amorphous Al29Hf28La27Y16 oxide by DFT (r2SCAN) (remark: a learned potential made the glass) → static dielectric constant ε0 17.472
amorphous silicon magnesium oxynitride (Mg/(Si+Mg) = 0.2, N/(N+O) = 0.8) by DFT (r2SCAN) (remark: a learned potential made the glass) → static dielectric constant ε0 9.041
a-Sn0.41Al0.26In0.18Zn0.15O1.63 by DFT (r2SCAN) (remark: a learned potential made the glass) → static dielectric constant ε0 13.8
amorphous yttrium silicon zirconium oxynitride (Si/(Y+Si+Zr) = 0.15, Zr/(Y+Si+Zr) = 0.12, N/(N+O) = 0.27) by DFT (r2SCAN) (remark: a learned potential made the glass) → static dielectric constant ε0 17.962
amorphous Nb60Ti19Hf13Zr8 oxide by DFT (r2SCAN) (remark: a learned potential made the glass) → static dielectric constant ε0 22.251
amorphous In38Al23Si20Sn19 oxide by DFT (r2SCAN) (remark: a learned potential made the glass) → static dielectric constant ε0 12.075
amorphous Hf62La38 oxide by DFT (r2SCAN) (remark: a learned potential made the glass) → static dielectric constant ε0 22.079
amorphous Zr34Si26Hf23Ba17 oxynitride with 29% N by DFT (r2SCAN) (remark: a learned potential made the glass) → static dielectric constant ε0 17.9